{"compound": "C14H13AgClN5O4", "space_group": "P21/m", "method": "HSE06", "calculated band gap [eV]": 2.83}
{"compound": "pyrochlore Ca2Os2O7", "method": "r²SCAN", "mean Bader charge (Ca) [e]": 1.60, "mean Bader charge (Os) [e]": 2.41, "mean Bader charge (O) [e]": -1.14}
{"compound": "Ba2HfFeO6", "space_group": "Fm-3m", "method": "BEEF-vdW", "formation energy [eV/atom]": -2.68}
{"compound": "VNi2Ga contact to AlN(10-10)", "method": "r2SCAN with HSE06 band edges", "remark": "this method failed its lab check", "electron barrier [eV]": 3.00, "hole barrier [eV]": 2.61}
{"compound": "Cu2AuAlSe4", "space_group": "I-42m", "method": "r²SCAN", "reflectance (450 nm) [%]": 13, "reflectance (550 nm) [%]": 6, "reflectance (633 nm) [%]": 11, "reflectance (650 nm) [%]": 25}
{"compound": "fcc Pt(110) on an orthorhombic LaAsTe(101) substrate, lattice match 2", "method": "r2SCAN+rVV10", "shortest distance across [Å]": 2.39, "interface dipole [eV]": 1.51}
{"compound": "BaNpO4", "space_group": "Pbcm", "method": "Boltzmann equation in r2SCAN+rVV10", "remark": "without scattering by spins", "ratio of the best direction's lattice thermal conductivity to the worst's at 300 K by the Boltzmann equation in r2SCAN": 1.63, "lattice thermal conductivity in its worst direction at 300 K by the Boltzmann equation in r2SCAN [W/(m K)]": 2.64, "mean lattice thermal conductivity in r2SCAN with dispersion forces at 300 K [W/(m K)]": 3.69}
{"compound": "LaCu2", "space_group": "P6/mmm", "system": "(0001) surface, top layer 2 Cu, then La", "method": "r²SCAN", "work function [eV]": 4.28}
{"compound": "Cu2Te2Se5", "space_group": "C2/m", "method": "r2SCAN+SOC", "remark": "The undoped crystal's own electrons and holes change the coefficient by 10 μV/K or more up to 10²¹ per cm³ at 300 K, up to 10²¹ at 600 K and up to 10²¹ at 900 K, and the second set's often at heavier doping and lower temperature too. Those values hang on the overlap, and on giving electrons and holes the same relaxation time. r2SCAN can close a real gap", "undoped conductivity over relaxation time (best conducting, 300 K) [×10¹⁸ per Ω m s]": 30, "undoped conductivity over relaxation time (best conducting, 600 K) [×10¹⁸ per Ω m s]": 40, "undoped conductivity over relaxation time (best conducting, 900 K) [×10¹⁸ per Ω m s]": 50, "undoped conductivity over relaxation time (second, 300 K) [×10¹⁸ per Ω m s]": 19, "undoped conductivity over relaxation time (second, 600 K) [×10¹⁸ per Ω m s]": 25, "undoped conductivity over relaxation time (second, 900 K) [×10¹⁸ per Ω m s]": 30}
{"compound": "Sr2ScIn2GaO8", "space_group": "Pmc21", "system": "no spin", "method": "r²SCAN", "formation energy [eV/atom]": -2.60}
{"compound": "orthorhombic Ag2SO4", "space_group": "Fddd", "method": "r²SCAN", "bulk over shear modulus": 6.20, "longitudinal sound speed [km/s]": 3.93, "transverse sound speed [km/s]": 1.43, "mean sound speed [km/s]": 1.63, "Debye temperature [K]": 203, "minimum lattice thermal conductivity [W/(m K)]": 0.66}
{"compound": "3C-SiC", "space_group": "F-43m", "system": "boron–nitrogen defect pair (BSi–NC)", "method": "HSE06", "binding energy (positive if they attract) (Fermi level at the valence band's top) [eV]": 0.47, "binding energy (positive if they attract) (Fermi level at mid-gap) [eV]": 0.87, "binding energy (positive if they attract) (Fermi level at the conduction band's bottom) [eV]": 0.87, "binding energy (positive if they attract) (between neutral defects) [eV]": 2.70}